According to r2SCAN, Cu<sub>3</sub>Nb(PO<sub>4</sub>)<sub>4</sub> in #6 has an electron spin polarisation at ε<sub>F</sub> of 100 %. According to r2SCAN, TiTa<sub>2</sub>Nb<sub>5</sub> in #139 has an electron spin polarisation at ε<sub>F</sub> of -6 %.